{"formula": "MgGa2SnN4", "sg": "Pmn21", "xc": "r2SCAN+rVV10", "volume of the unit cell [Å³]": 200.3, "number of formula units Z": 2}
{"formula": "YInN2", "sg": "P4/nmm", "xc": "SevenNet-0 (machine-learned potential)", "cell volume V [Å³]": 111.5, "number of formula units Z": 2}
{"formula": "triclinic CsZnBP2O8", "sg": "P-1, no. 2", "xc": "MACE-MPA-0 (machine-learned potential)", "conventional cell volume [Å³]": 398.5, "number of formula units Z": 2, "volume per atom [Å³]": 15.33}
{"formula": "B2 VRu", "sg": "Pm-3m", "xc": "r2SCAN+SOC", "cell volume [Å³]": 26.63, "number of formula units Z": 1}
{"formula": "orthorhombic MgCuAl", "sg": "Imma, no. 74", "xc": "EAM (force field)", "unit cell volume [Å³]": 201.3, "number of formula units Z": 4}
{"formula": "orthorhombic TiWNi2B2", "sg": "Pmn21, no. 31", "xc": "r²SCAN", "unit-cell volume (12 atoms) [Å³]": 122.4}
{"formula": "zinc-blende aluminum monophosphide", "xc": "r²SCAN", "volume of the unit cell (Z = 4) [Å³]": 164.4, "volume per atom [Å³]": 20.55}
{"formula": "NaCa3Mn6O16", "sg": "Cm", "xc": "r²SCAN", "unit cell volume [Å³]": 593.3, "number of formula units Z": 2, "volume per atom [Å³]": 11.41}